DFT results

r2SCAN+rVV10 gives 2H beta-GaSe (at 600 K) a median phonon group velocity (heat-carrying modes, κ<sub>max</sub> direction) of 1.8 km s⁻¹ and a median τ<sub>ph</sub> (heat carriers, highest-κ direction) of 24 ps.
DFT (r2SCAN) gives Gd<sub>2</sub>O<sub>2</sub>Te (I4/mmm) (at 300 K) a median speed of the phonons responsible for heat conduction along the hardest heat-flow direction of 1.9 km s⁻¹ and a median relaxation time of heat-carrying phonons along the lowest-κ direction of 16 ps.
DFT (r2SCAN) gives RbEu(SO<sub>4</sub>)<sub>2</sub> (C2/c) (at 300 K) a median phonon group velocity (heat-carrying modes, κ<sub>max</sub> direction) of 1.5 km s⁻¹ and a median τ<sub>ph</sub> (heat carriers, highest-κ direction) of 5.0 ps.
r2SCAN+rVV10 gives GeP (R-3m) (at 600 K) a median phonon group velocity (heat-carrying modes, κ<sub>max</sub> direction) of 2.4 km s⁻¹ and a median τ<sub>ph</sub> (heat carriers, highest-κ direction) of 22 ps.
r2SCAN+rVV10 gives CuPt<sub>3</sub>O<sub>8</sub> (R-3m) (at 600 K) a median speed of the phonons responsible for heat conduction along the hardest heat-flow direction of 1.2 km s⁻¹ and a median relaxation time of heat-carrying phonons along the lowest-κ direction of 28 ps.
r2SCAN+U gives CsCr(CO<sub>3</sub>)<sub>2</sub> (R-3) (at 300 K) a median phonon group velocity (heat-carrying modes, κ<sub>max</sub> direction) of 2.3 km s⁻¹ and a median τ<sub>ph</sub> (heat carriers, highest-κ direction) of 3.7 ps.
DFT (r2SCAN) predicts that CaSnIrO<sub>6</sub> (P-31c) (at 600 K) has a median phonon group velocity (heat-carrying modes, κ<sub>max</sub> direction) of 2.1 km s⁻¹ and a median τ<sub>ph</sub> (heat carriers, highest-κ direction) of 5.5 ps.
DFT (r2SCAN) gives Li<sub>2</sub>ZrN<sub>2</sub> (P-3m1) (at 300 K) a median phonon group velocity (heat-carrying modes, κ<sub>max</sub> direction) of 4.0 km s⁻¹ and a median τ<sub>ph</sub> (heat carriers, highest-κ direction) of 5.8 ps.
DFT (r2SCAN) gives hollandite BaRu<sub>6</sub>O<sub>12</sub> (P4/n) (at 600 K) a median speed of the phonons responsible for heat conduction along the hardest heat-flow direction of 2.0 km s⁻¹ and a median relaxation time of heat-carrying phonons along the lowest-κ direction of 12 ps.
r2SCAN+rVV10 gives CrSb<sub>2</sub>S<sub>6</sub> (C2/m) (at 600 K) a median phonon group velocity (heat-carrying modes, κ<sub>max</sub> direction) of 2.2 km s⁻¹ and a median τ<sub>ph</sub> (heat carriers, highest-κ direction) of 5.0 ps.
r2SCAN+rVV10 predicts that K2SnAs2S6 (P-3) (at 600 K) has a median phonon group velocity (heat-carrying modes, κ<sub>max</sub> direction) of 1.7 km s⁻¹ and a median τ<sub>ph</sub> (heat carriers, highest-κ direction) of 2.4 ps.
DFT (r2SCAN) predicts that spinel Cu<sub>2</sub>GeO<sub>4</sub> (at 300 K) has a median speed of the phonons responsible for heat conduction along the hardest heat-flow direction of 1.8 km s⁻¹ and a median relaxation time of heat-carrying phonons along the lowest-κ direction of 24 ps.
r2SCAN+rVV10 predicts that GaSiSe (R-3m) (at 600 K) has a median phonon group velocity (heat-carrying modes, κ<sub>max</sub> direction) of 2.1 km s⁻¹ and a median τ<sub>ph</sub> (heat carriers, highest-κ direction) of 31 ps.
DFT (r2SCAN) predicts that Sr<sub>2</sub>Cu<sub>3</sub>O<sub>4</sub>Br<sub>2</sub> (I4/mmm) (at 300 K) has a median speed of the phonons responsible for heat conduction along the hardest heat-flow direction of 1.7 km s⁻¹ and a median relaxation time of heat-carrying phonons along the lowest-κ direction of 23 ps.
DFT (r2SCAN) predicts that BaErCuS<sub>3</sub> (Cmcm) (at 600 K) has a median phonon group velocity (heat-carrying modes, κ<sub>max</sub> direction) of 1.5 km s⁻¹ and a median τ<sub>ph</sub> (heat carriers, highest-κ direction) of 4.8 ps.
r2SCAN+rVV10 gives Cs2Gd6N2Te7 (C2/m) (at 600 K) a median phonon group velocity (heat-carrying modes, κ<sub>max</sub> direction) of 1.2 km s⁻¹ and a median τ<sub>ph</sub> (heat carriers, highest-κ direction) of 3.2 ps.
DFT (r2SCAN) gives Ge<sub>2</sub>P<sub>2</sub>S<sub>6</sub> (P2<sub>1</sub>/c) (at 600 K) a median phonon group velocity (heat-carrying modes, κ<sub>max</sub> direction) of 2.0 km s⁻¹ and a median τ<sub>ph</sub> (heat carriers, highest-κ direction) of 7.5 ps.
DFT (r2SCAN) gives Rb<sub>2</sub>SrP<sub>2</sub>O<sub>6</sub> (C2/m) (at 300 K) a median v<sub>g</sub> of heat-carrying phonons of 2.2 km s⁻¹ and a median lifetime of the phonons responsible for heat conduction of 2.7 ps.
r2SCAN+U+rVV10 gives Mn3PdO8 (R-3m) (at 300 K) a median speed of the phonons responsible for heat conduction along the hardest heat-flow direction of 1.5 km s⁻¹ and a median relaxation time of heat-carrying phonons along the lowest-κ direction of 42 ps.
DFT (r2SCAN) gives NaBe4SbO7 (P63mc) (at 600 K) a median v<sub>g</sub> of heat-carrying phonons of 4.2 km s⁻¹.
DFT (r2SCAN) gives Cs<sub>2</sub>Al<sub>2</sub>O(PO<sub>4</sub>)<sub>2</sub> (P-1) (at 300 K) a median phonon group velocity (heat-carrying modes, κ<sub>max</sub> direction) of 1.9 km s⁻¹.
DFT (r2SCAN) predicts that CeCrS<sub>3</sub> (Pnma) (at 600 K) has a median speed of the phonons responsible for heat conduction along the hardest heat-flow direction of 1.9 km s⁻¹ and a median relaxation time of heat-carrying phonons along the lowest-κ direction of 7.0 ps.
r2SCAN+rVV10 predicts that NiS<sub>6</sub>F<sub>2</sub> (C2/m) (at 300 K) has a median phonon group velocity (heat-carrying modes, κ<sub>max</sub> direction) of 2.6 km s⁻¹ and a median τ<sub>ph</sub> (heat carriers, highest-κ direction) of 2.0 ps.
DFT (r2SCAN) predicts that NaP<sub>4</sub>N<sub>7</sub> (C2/c) (at 600 K) has a median speed of the phonons responsible for heat conduction along the hardest heat-flow direction of 2.9 km s⁻¹ and a median relaxation time of heat-carrying phonons along the lowest-κ direction of 6.9 ps.